PET-OMat-S (machine-learned potential) run on Sr2Pd4InGa [C2/c] finished: volume of the unit cell = 755.5 Å³, number of formula units Z = 4
rVV10 run on wurtzite tin carbide [P63mc] finished: cell volume V = 67.51 Å³, number of formula units Z = 2
DFT (r2SCAN) run on Fe4GeO8 [P63mc] finished: volume of the unit cell (26 atoms) = 275.6 Å³
DFT (r2SCAN) run on ZrBeZn [P63mc] finished: volume of the unit cell (6 atoms) = 91.98 Å³
rigid-ion Morse (force field) run on TiSnSi2O8 [Pm] finished: unit cell volume (12 atoms) = 116.8 Å³
DFT (PBEsol) run on Ga2PAs [P-4m2] finished: cell volume (8 atoms) = 174.3 Å³, volume per atom = 21.79 Å³
PBE+D3(BJ) run on NbWS2Se2 [Cm] finished: cell volume V = 227.4 Å³, number of atoms in the cell = 12
r2SCAN+rVV10 run on KAl3SnP4 [P63mc] finished: unit cell volume (Z = 2) = 414.2 Å³, volume per atom = 23.01 Å³
r2SCAN+D3(BJ)+SOC run on cadmium telluride finished: cell volume V = 276.8 Å³, number of atoms in the cell = 8
DFT (PBEsol) run on Sc4Au3 [R-3m] finished: cell volume (hexagonal axes) = 435.5 Å³, number of atoms in the cell = 21
DFT (r2SCAN) run on Mg4LaAl3 [P4/mmm] finished: cell volume V = 192.9 Å³, number of atoms in the cell = 8
DFT (LDA) run on RuCu3Al8 [C222] finished: unit-cell volume (24 atoms) = 346.8 Å³
DFT (PBEsol) run on InAlGa2AsPSb2 [Cm] finished: unit-cell volume = 419.1 Å³, number of atoms in the cell = 16
r2SCAN+U run on AgCo(SO4)2 [P-1] finished: volume of the conventional unit cell (12 atoms) = 147.7 Å³
DFT (PBE) run on SrRh4Sn2 [I4/mcm] finished: unit cell volume = 556.1 Å³, number of formula units Z = 4
DFT (r2SCAN) run on Ba2GaGe [Amm2] finished: unit cell volume = 274.5 Å³, number of formula units Z = 2
SevenNet-l3i5 (machine-learned potential) run on Mn6N [P-31m] finished: volume of the unit cell = 73.47 Å³, number of atoms in the cell = 7
PET-OMat-S (machine-learned potential) run on InGa2Al2P5 [R3m] finished: volume of the unit cell (hexagonal axes) = 657.6 Å³, number of formula units Z = 3
SevenNet-l3i5+D3(BJ) (machine-learned potential) run on matlockite-type BaFCl [P4/nmm] finished: unit-cell volume = 141.4 Å³, number of atoms in the cell = 6
DFT (r2SCAN) run on LiAl2 [Fd-3m] finished: volume of the unit cell = 439.4 Å³, number of formula units Z = 8
WC run on NaCaTeI [R3m] finished: unit cell volume (hexagonal axes, Z = 3) = 397.0 Å³
PET-MAD-S 1.6 (machine-learned potential) run on Rb2ZrBr6 [Fm-3m] finished: cell volume (36 atoms) = 1238 Å³, volume per atom = 34.39 Å³
DFT (r2SCAN) run on ZrRh2 [P63/mmc] finished: unit cell volume (6 atoms) = 96.24 Å³, volume per atom = 16.04 Å³
DFT (r2SCAN) run on Sc2CoRh [P4/mmm] finished: cell volume V (4 atoms) = 64.48 Å³
MACE-MPA-0 (machine-learned potential) run on Cd4HgS2Te3 [Cm] finished: volume of the unit cell = 645.2 Å³, number of formula units Z = 2
PET-OMAD-S (machine-learned potential) run on Ta2Si [I4/mcm] finished: unit cell volume = 189.8 Å³, number of formula units Z = 4, volume per atom = 15.82 Å³
DFT (r2SCAN) run on PbZnSbF [P4/nmm] finished: volume of the unit cell (Z = 2) = 174.3 Å³, volume per atom = 21.79 Å³
DFT (PBE) run on dinickel silicide [I4/mmm] finished: conventional cell volume = 75.10 Å³, number of atoms in the cell = 6
PBEsol+D3 run on Ag2GaAlS4 [I-4] finished: conventional cell volume (16 atoms) = 329.2 Å³
DFT (r2SCAN) run on Al5As4Sb [R3m] finished: volume of the unit cell (hexagonal axes) = 723.8 Å³, number of atoms in the cell = 30
DFT (r2SCAN) run on Ca2ScTaO6 [I4/m] finished: cell volume = 246.7 Å³, number of atoms in the cell = 20, volume per atom = 12.34 Å³
DFT (LDA) run on NaBaSrO6I [F-43m] finished: conventional cell volume (40 atoms) = 543.8 Å³, volume per atom = 13.60 Å³